Task: estimate the DFT (PBEsol) result for Ca2Y2CP2 (space group P-6m2, hexagonal).
Answer: unit-cell volume 168.2 Å³ and number of atoms in the cell 7

Q: What does DFT (r2SCAN) give for BePO3F (space group P1)?
A: The unit-cell volume (18 atoms) is 301.5 Å³ and the volume per atom is 16.75 Å³.